We ran r2SCAN on Ce$_{5}$Cm$_{3}$N$_{8}$ in R$\bar{3}$m and found that its total magnetic moment is 0.00 μB per formula unit.

When Cm3AsS5Cl2 in Cc is calculated with r2SCAN, the total magnetic moment is 7 μB per formula unit and the J$_{s}$ is 0.32 T.

We ran r2SCAN+rVV10 on FrCuCm$_{2}$S$_{4}$ in Cmcm and found that its total magnetic moment is 0.00 μB per formula unit.

When RhCmO$_{3}$ in Pnma is calculated with r2SCAN, the total magnetic moment is 0.00 μB per formula unit.